r²SCAN+rVV10 gives C$_{13}$H$_{17}$BrO$_{5}$S in P2$_{1}$, No. 4 a 2p orbital population per C atom (occupied states) of 2.9, a C 2p-band center vs. VBM (occupied states) of -4.21 eV, a 1s orbital population per H atom (occupied states) of 0.7, a H 1s-band center vs. VBM (occupied states) of -4.70 eV, a 2p orbital population per O atom (occupied states) of 4.6 and an O 2p-band center vs. VBM (occupied states) of -3.36 eV.
DFT (r2SCAN) gives Cr$_{3}$NiAs$_{4}$ in P2/m, No. 10 a site-projected magnetic moment of Ni of 0.77 μ_B.
hybrid DFT (HSE06) predicts that PdCr$_{2}$O$_{6}$ in Pnnm, No. 58 has a theoretical VBM–CBM gap of 2.14 eV.
DFT (r2SCAN) predicts that Ca$_{3}$Ni$_{8}$Pd in R-3m, No. 166 has a 3d-projected local density of states at the Fermi level per eV per calcium atom of 0.16, a 3d-projected local density of states at the Fermi level per eV per nickel atom of 0.68 and a 4d-projected local density of states at the Fermi level per eV per palladium atom of 0.18.
DFT (r2SCAN) predicts that TlGaPAs in R3m, No. 160 has a theoretical VBM–CBM gap of 0.00 eV.
MACE-MPA-0 (machine-learned potential) gives a neutral Bi vacancy (9-fold site) in Ba$_{7}$Bi$_{3}$O$_{2}$ in I4/mmm, No. 139 (24-atom simulation cell, with respect to the elemental phases) a ΔE$_{f}$ of 3.38 eV.
r²SCAN+rVV10 gives Sr$_{2}$Bi$_{2}$Te$_{5}$ in P-3m1, No. 164 (absolute temperature 300 K) a median free path ℓ of the phonons that carry heat of 21 nm, a median group velocity of heat-carrying phonons of 1.3 km/s and a median lifetime of heat-carrying phonons of 14 ps.
DFT (r2SCAN) predicts that Cs4CdSb2 in R-3m has a r2SCAN band gap without spin-orbit coupling of 1.13 eV.
DFT (r2SCAN) gives Y$_{2}$C in Cmcm, No. 63 a ⟨ε$_{2}$^inter⟩ (800–2500 nm) of 13.
DFT (r2SCAN) predicts that Nb$_{2}$Mn$_{3}$Ir in P6$_{3}$/mmc, No. 194 has an average Bader volume per Nb atom of 15.3 Å3, an average Bader volume per Mn atom of 12.5 Å3 and an average Bader volume per Ir atom of 21.1 Å3.
DFT (r2SCAN) gives Ca$_{3}$(BO$_{3}$)$_{2}$ in R-3c, No. 167 (absolute temperature 300 K) a lattice thermal conductivity (κ$_{l}$) along [100] of 2.1 W/m-K, a lattice contribution to the b-axis thermal conductivity of 2.1 W/m-K and a lattice part of the thermal conductivity along c of 2.0 W/m-K.
r²SCAN with hybrid band edges predicts that amorphous Ge$_{0.9}$Zr$_{0.1}$O$_{2}$ on a single-layer WSe$_{2}$ substrate (remark: a learned potential made the glass; this method failed its lab check) has a ΔE$_{c}$ (Ge$_{0.9}$Zr$_{0.1}$O$_{2}$ relative to WSe$_{2}$) of 0.016 eV and a ΔE$_{v}$ (hole barrier) of 4.746 eV.